Within r²SCAN, AuPd3Y2Ge4 (P-4m2) is found to have a reflectance (450 nm) of 42 %, a reflectance (550 nm) of 46 %, a reflectance (633 nm) of 57 % and a reflectance (650 nm) of 58 %. antifluorite Mg2Si (-1% biaxial strain parallel to (111)) was studied in PBEsol+D3(BJ), where its lowest optical phonon at the zone centre (negative if imaginary) equals 293.0 cm⁻¹. Within r²SCAN, AgCaSb (P-62m) is found to have a reflectance (450 nm) of 51 %, a reflectance (550 nm) of 50 %, a reflectance (633 nm) of 44 % and a reflectance (650 nm) of 43 %. K2ZnSiSe4 (Fddd) was studied in r²SCAN+rVV10, where its energy above hull equals 6 meV/atom, its cohesive energy equals 3.44 eV/atom and its density equals 3.60 g/cm³. Zn11CuMg (C2/m) was studied in r²SCAN, where its states at the Fermi level equals 0.33 per eV per atom. Within r²SCAN+SOC, conduction-band electrons in AgAsSeO6 (P312) (remark: The undoped crystal's own electrons and holes change the coefficient by 10 μV/K or more up to 10¹⁹ per cm³ at 900 K, and the second set's often at heavier doping and lower temperature too. Those values hang on the gap, and on giving electrons and holes the same relaxation time. r2SCAN usually makes a gap too narrow. HSE06 gives these bands a gap of 1.97 eV) is found to have a Seebeck coefficient at 600 K (doping 1e+18 per cm³) of -454 μV/K, a Seebeck coefficient at 600 K (doping 1e+19 per cm³) of -269 μV/K and a Seebeck coefficient at 600 K (doping 1e+20 per cm³) of -104 μV/K. Within r²SCAN, Y2GeO4(CO3) (P-1) (at 600 K) is found to have a median free path (heat carriers) of 7.9 nm, a median speed (heat carriers) of 3.2 km/s and a median lifetime (heat carriers) of 2.5 ps. AlCuIrHf (F-43m) was studied in HISS, where its volume equals 15.2 Å³/atom. Within r²SCAN, Cr4GeAsN2 (P-6m2) is found to have a largest spin moment within a sphere of 2.47 μB. Within r²SCAN, SnPt4La2Si3 (P-4m2) is found to have a permittivity at 633 nm (ε1) of -1.2 and a permittivity at 633 nm (ε2) of 13. TiNa2F6 (P321) (at a temperature of 300 K) was studied in r²SCAN, where its lattice thermal conductivity (a) equals 1.2 W/(m K), its lattice thermal conductivity (b) equals 1.2 W/(m K) and its lattice thermal conductivity (c) equals 1.0 W/(m K). ScCaSb (I4/mmm) was studied in r²SCAN+rVV10, where its bulk modulus equals 54 GPa.